DFT results

Sr2Pd5Zn4 [Fmmm] | r²SCAN | real part ε1 of the complex permittivity for 633 nm light -5.7 | imaginary part of the dielectric constant at a wavelength of 633 nm 14
LaPtCuGa5 [Imm2, orthorhombic] | r²SCAN | real part ε1 of the complex permittivity for 633 nm light -3.5 | imaginary part of the dielectric constant at a wavelength of 633 nm 28
K2CdSb2 [C2/m] | r²SCAN+rVV10 | real part ε1 of the complex permittivity for 633 nm light 11 | imaginary part of the dielectric constant at a wavelength of 633 nm 7.1
Y2AlGe2 [P4/mbm, tetragonal] | r²SCAN | real part ε1 of the complex permittivity for 633 nm light 9.7 | imaginary part of the dielectric constant at a wavelength of 633 nm 26
ScIr2Si2 [I4/mmm, tetragonal] | r²SCAN | real part ε1 of the complex permittivity for 633 nm light 4.3 | imaginary part of the dielectric constant at a wavelength of 633 nm 15
Cu4AuZn3 [Pmma, orthorhombic] | r²SCAN | real part ε1 of the complex permittivity for 633 nm light -19 | imaginary part of the dielectric constant at a wavelength of 633 nm 7.2
SrPdSn [Pnma, orthorhombic] | r²SCAN | real part ε1 of the complex permittivity for 633 nm light -1.4 | imaginary part of the dielectric constant at a wavelength of 633 nm 11
YCoC [P4/mmm, tetragonal] | r²SCAN | real part ε1 of the complex permittivity for 633 nm light -0.18 | imaginary part of the dielectric constant at a wavelength of 633 nm 16
Sr2PdPt3Zn4 [P-4m2, tetragonal] | r²SCAN | real part ε1 of the complex permittivity for 633 nm light -9.1 | imaginary part of the dielectric constant at a wavelength of 633 nm 20
CuAu4Zn2Al [R-3m, rhombohedral] | r²SCAN | real part ε1 of the complex permittivity for 633 nm light -12 | imaginary part of the dielectric constant at a wavelength of 633 nm 14
TiAl [Cmcm, orthorhombic] | r²SCAN | real part ε1 of the complex permittivity for 633 nm light 3.2 | imaginary part of the dielectric constant at a wavelength of 633 nm 18
YbSe2 [P4/nmm, tetragonal] | r²SCAN | real part ε1 of the complex permittivity for 633 nm light -4.5 | imaginary part of the dielectric constant at a wavelength of 633 nm 2.7
Rh2CuSb [I4/mmm] | r²SCAN | real part ε1 of the complex permittivity for 633 nm light -1.7 | imaginary part of the dielectric constant at a wavelength of 633 nm 18
Cu4Ga3 [R-3] | r²SCAN | real part ε1 of the complex permittivity for 633 nm light -21 | imaginary part of the dielectric constant at a wavelength of 633 nm 27
Y4CuGa3 [P4/mmm, tetragonal] | r²SCAN | real part ε1 of the complex permittivity for 633 nm light -0.43 | imaginary part of the dielectric constant at a wavelength of 633 nm 25
YZr3N4 [Pm-3m] | r²SCAN | real part ε1 of the complex permittivity for 633 nm light -8.9 | imaginary part of the dielectric constant at a wavelength of 633 nm 1.0
Ru2Si [I4/mmm] | r²SCAN | real part ε1 of the complex permittivity for 633 nm light -3.4 | imaginary part of the dielectric constant at a wavelength of 633 nm 30
Y3Rh9B2As [P-3m1, trigonal] | r²SCAN | real part ε1 of the complex permittivity for 633 nm light 1.2 | imaginary part of the dielectric constant at a wavelength of 633 nm 29
La5AuTe4 [I4/m, tetragonal] | r²SCAN+rVV10 | real part ε1 of the complex permittivity for 633 nm light 0.12 | imaginary part of the dielectric constant at a wavelength of 633 nm 3.9
LaSbTe [I4/mmm, tetragonal] | r²SCAN+rVV10 | real part ε1 of the complex permittivity for 633 nm light 3.9 | imaginary part of the dielectric constant at a wavelength of 633 nm 4.2
HfZrMnRh [P4mm, tetragonal] | r²SCAN | real part ε1 of the complex permittivity for 633 nm light 6.4 | imaginary part of the dielectric constant at a wavelength of 633 nm 21
La2ZnN2 [I4/mmm, tetragonal] | r²SCAN | real part ε1 of the complex permittivity for 633 nm light -0.56 | imaginary part of the dielectric constant at a wavelength of 633 nm 2.9
Ag7Au3Sn [P3m1, trigonal] | r²SCAN | real part ε1 of the complex permittivity for 633 nm light -17 | imaginary part of the dielectric constant at a wavelength of 633 nm 9.1
Ca2MgPd3Ge4 [P-4m2, tetragonal] | r²SCAN | real part ε1 of the complex permittivity for 633 nm light -11 | imaginary part of the dielectric constant at a wavelength of 633 nm 8.7
HfMoCr4 [F-43m, cubic] | r²SCAN | real part ε1 of the complex permittivity for 633 nm light 7.6 | imaginary part of the dielectric constant at a wavelength of 633 nm 49
BaAu2Sn4 [P4_2/mnm, tetragonal] | r²SCAN | real part ε1 of the complex permittivity for 633 nm light -14 | imaginary part of the dielectric constant at a wavelength of 633 nm 28
InGaSn3 [P21/m] | r²SCAN | real part ε1 of the complex permittivity for 633 nm light -29 | imaginary part of the dielectric constant at a wavelength of 633 nm 26
Ca2IrZn [R3m, rhombohedral] | r²SCAN+rVV10 | real part ε1 of the complex permittivity for 633 nm light -2.7 | imaginary part of the dielectric constant at a wavelength of 633 nm 14
Ni3Cu [Cmmm] | r²SCAN | real part ε1 of the complex permittivity for 633 nm light -13 | imaginary part of the dielectric constant at a wavelength of 633 nm 19
Sr2Pd21As6 [Fm-3m, cubic] | r²SCAN | real part ε1 of the complex permittivity for 633 nm light -4.6 | imaginary part of the dielectric constant at a wavelength of 633 nm 18
SrLa2Rh2 [C2/m] | r²SCAN | real part ε1 of the complex permittivity for 633 nm light 2.3 | imaginary part of the dielectric constant at a wavelength of 633 nm 15
LaPdIn4 [Cmcm, orthorhombic] | r²SCAN | real part ε1 of the complex permittivity for 633 nm light -10 | imaginary part of the dielectric constant at a wavelength of 633 nm 22